DFT results

[r²SCAN] Sc2NS in R-3m, #166: cell volume (hexagonal axes) = 172.4 Å³, number of formula units Z = 3
[SCAN+rVV10] NbIO4F2 in P1: volume of the unit cell (8 atoms) = 113.6 Å³